r2SCAN run on HoOs₂ (P6₃/mmc) finished: intensity reflection coefficient at 450 nm = 57 %, intensity reflection coefficient at 550 nm = 62 %, intensity reflection coefficient at 633 nm = 63 %, intensity reflection coefficient at 650 nm = 63 %
r2SCAN run on CrMo₂V (F4̄3m) finished: intensity reflection coefficient at 450 nm = 59 %, intensity reflection coefficient at 550 nm = 59 %, intensity reflection coefficient at 633 nm = 63 %, intensity reflection coefficient at 650 nm = 64 %
r2SCAN run on Zr2CrPt (P4/mmm) finished: intensity reflection coefficient at 450 nm = 53 %, intensity reflection coefficient at 550 nm = 57 %, intensity reflection coefficient at 633 nm = 56 %, intensity reflection coefficient at 650 nm = 57 %
r2SCAN run on MoPt₄Rh₄ (P1) finished: intensity reflection coefficient at 450 nm = 73 %, intensity reflection coefficient at 550 nm = 76 %, intensity reflection coefficient at 633 nm = 77 %, intensity reflection coefficient at 650 nm = 77 %
r2SCAN+rVV10 run on BiCu₂Se₃ (C2/m) finished: intensity reflection coefficient at 450 nm = 41 %, intensity reflection coefficient at 550 nm = 38 %, intensity reflection coefficient at 633 nm = 35 %, intensity reflection coefficient at 650 nm = 35 %
r2SCAN run on AlLaRh₂Ti (I4̄m2) finished: intensity reflection coefficient at 450 nm = 56 %, intensity reflection coefficient at 550 nm = 51 %, intensity reflection coefficient at 633 nm = 50 %, intensity reflection coefficient at 650 nm = 51 %
r2SCAN run on InMg₄Sn₄ (I4/m) finished: intensity reflection coefficient at 450 nm = 81 %, intensity reflection coefficient at 550 nm = 81 %, intensity reflection coefficient at 633 nm = 83 %, intensity reflection coefficient at 650 nm = 84 %
r2SCAN run on Au₉Mg₂Zn₃ (C222) finished: intensity reflection coefficient at 450 nm = 73 %, intensity reflection coefficient at 550 nm = 77 %, intensity reflection coefficient at 633 nm = 78 %, intensity reflection coefficient at 650 nm = 79 %
r2SCAN run on AlAuZr (P6̄m2) finished: intensity reflection coefficient at 450 nm = 47 %, intensity reflection coefficient at 550 nm = 49 %, intensity reflection coefficient at 633 nm = 53 %, intensity reflection coefficient at 650 nm = 53 %
r2SCAN run on AuNiZn (Cm) finished: intensity reflection coefficient at 450 nm = 55 %, intensity reflection coefficient at 550 nm = 55 %, intensity reflection coefficient at 633 nm = 59 %, intensity reflection coefficient at 650 nm = 60 %
r2SCAN run on Al₂Ni₉Pd (P4/mmm) finished: intensity reflection coefficient at 450 nm = 62 %, intensity reflection coefficient at 550 nm = 66 %, intensity reflection coefficient at 633 nm = 66 %, intensity reflection coefficient at 650 nm = 66 %
r2SCAN run on MgCo6P4 (P-6m2) finished: intensity reflection coefficient at 450 nm = 43 %, intensity reflection coefficient at 550 nm = 49 %, intensity reflection coefficient at 633 nm = 51 %, intensity reflection coefficient at 650 nm = 51 %
r2SCAN run on HfNb15 (Pm-3m) finished: intensity reflection coefficient at 450 nm = 56 %, intensity reflection coefficient at 550 nm = 51 %, intensity reflection coefficient at 633 nm = 54 %, intensity reflection coefficient at 650 nm = 56 %
r2SCAN run on EuHg (Pm3̄m) finished: intensity reflection coefficient at 450 nm = 58 %, intensity reflection coefficient at 550 nm = 53 %, intensity reflection coefficient at 633 nm = 57 %, intensity reflection coefficient at 650 nm = 58 %
r2SCAN run on EuOs2P2 (I4/mmm) finished: intensity reflection coefficient at 450 nm = 39 %, intensity reflection coefficient at 550 nm = 39 %, intensity reflection coefficient at 633 nm = 39 %, intensity reflection coefficient at 650 nm = 42 %
r2SCAN+rVV10 run on S₃Sb₁₆ (R3̄m) finished: intensity reflection coefficient at 450 nm = 69 %, intensity reflection coefficient at 550 nm = 64 %, intensity reflection coefficient at 633 nm = 63 %, intensity reflection coefficient at 650 nm = 63 %
r2SCAN run on MoTi₃Zn₂ (P4/mmm) finished: intensity reflection coefficient at 450 nm = 53 %, intensity reflection coefficient at 550 nm = 55 %, intensity reflection coefficient at 633 nm = 53 %, intensity reflection coefficient at 650 nm = 53 %
r2SCAN run on CGeTa₃ (Cmcm) finished: intensity reflection coefficient at 450 nm = 49 %, intensity reflection coefficient at 550 nm = 51 %, intensity reflection coefficient at 633 nm = 57 %, intensity reflection coefficient at 650 nm = 59 %
r2SCAN+rVV10 run on AsScSr (P4/nmm) finished: intensity reflection coefficient at 450 nm = 29 %, intensity reflection coefficient at 550 nm = 25 %, intensity reflection coefficient at 633 nm = 19 %, intensity reflection coefficient at 650 nm = 20 %
r2SCAN run on Au₂MnPd (P4/mmm) finished: intensity reflection coefficient at 450 nm = 59 %, intensity reflection coefficient at 550 nm = 58 %, intensity reflection coefficient at 633 nm = 62 %, intensity reflection coefficient at 650 nm = 63 %
r2SCAN run on Ga₃Rh₂Sr (Cmcm) finished: intensity reflection coefficient at 450 nm = 44 %, intensity reflection coefficient at 550 nm = 52 %, intensity reflection coefficient at 633 nm = 58 %, intensity reflection coefficient at 650 nm = 60 %
r2SCAN run on Mg₄Sn₂Sr (P4₂/mnm) finished: intensity reflection coefficient at 450 nm = 60 %, intensity reflection coefficient at 550 nm = 61 %, intensity reflection coefficient at 633 nm = 55 %, intensity reflection coefficient at 650 nm = 55 %
r2SCAN run on CuGe₂RhY (I4̄m2) finished: intensity reflection coefficient at 450 nm = 39 %, intensity reflection coefficient at 550 nm = 41 %, intensity reflection coefficient at 633 nm = 44 %, intensity reflection coefficient at 650 nm = 46 %
r2SCAN run on Al₂Ge₂La (I4/mmm) finished: intensity reflection coefficient at 450 nm = 63 %, intensity reflection coefficient at 550 nm = 57 %, intensity reflection coefficient at 633 nm = 53 %, intensity reflection coefficient at 650 nm = 53 %
r2SCAN run on Al₃PdY (P2₁/m) finished: intensity reflection coefficient at 450 nm = 51 %, intensity reflection coefficient at 550 nm = 57 %, intensity reflection coefficient at 633 nm = 57 %, intensity reflection coefficient at 650 nm = 56 %
r2SCAN run on CaMgPt (P-62m) finished: intensity reflection coefficient at 450 nm = 50 %, intensity reflection coefficient at 550 nm = 68 %, intensity reflection coefficient at 633 nm = 65 %, intensity reflection coefficient at 650 nm = 65 %
r2SCAN run on Ag₅Ca₆Ge (Cmmm) finished: intensity reflection coefficient at 450 nm = 47 %, intensity reflection coefficient at 550 nm = 63 %, intensity reflection coefficient at 633 nm = 70 %, intensity reflection coefficient at 650 nm = 70 %
r2SCAN run on AgPRhSr (P4/nmm) finished: intensity reflection coefficient at 450 nm = 39 %, intensity reflection coefficient at 550 nm = 44 %, intensity reflection coefficient at 633 nm = 51 %, intensity reflection coefficient at 650 nm = 55 %
r2SCAN run on AgAu₄Zn₃ (P4/mmm) finished: intensity reflection coefficient at 450 nm = 67 %, intensity reflection coefficient at 550 nm = 73 %, intensity reflection coefficient at 633 nm = 81 %, intensity reflection coefficient at 650 nm = 83 %
r2SCAN run on CrMnTi (Imma) finished: intensity reflection coefficient at 450 nm = 59 %, intensity reflection coefficient at 550 nm = 61 %, intensity reflection coefficient at 633 nm = 63 %, intensity reflection coefficient at 650 nm = 62 %
r2SCAN run on CuHfZn₂ (F4̄3m) finished: intensity reflection coefficient at 450 nm = 40 %, intensity reflection coefficient at 550 nm = 48 %, intensity reflection coefficient at 633 nm = 56 %, intensity reflection coefficient at 650 nm = 56 %
r2SCAN run on In₄PtRhSc₂ (Amm2) finished: intensity reflection coefficient at 450 nm = 54 %, intensity reflection coefficient at 550 nm = 50 %, intensity reflection coefficient at 633 nm = 53 %, intensity reflection coefficient at 650 nm = 54 %